Computed values

Q: What does PBE0 give for a F–vacancy defect pair (FO–VO) in rutile germania?
A: The (3+/+) charge transition level above the VBM is 2.54 eV and the (+/0) charge transition level above the VBM is 4.06 eV.

Task: estimate the r²SCAN with HSE06 band edges result for Si at the Al position (SiAl) in monoclinic aluminum niobate (remark: further charges may be stable).
Answer: (+/0) charge transition level above the VBM 4.40 eV

Q: What does DD-RSH-CAM give for interstitial Nb (Nb_i) in scandium niobate (ScNbO4) in Pnc2, No. 30 (remark: further charges may be stable)?
A: The (+/0) charge transition level above the VBM is 4.61 eV, the (+/0) charge transition level below the CBM is 1.30 eV, the (0/−) charge transition level above the VBM is 5.26 eV and the (0/−) charge transition level below the CBM is 0.65 eV.

Q: What does DFT-HSE06 give for Li at the Zn position (LiZn) in silver zinc aluminum telluride (AgZn2AlTe4) in I-42m, No. 121?
A: The (0/−) charge transition level above the VBM is 0.05 eV and the (0/−) charge transition level below the CBM is 2.03 eV.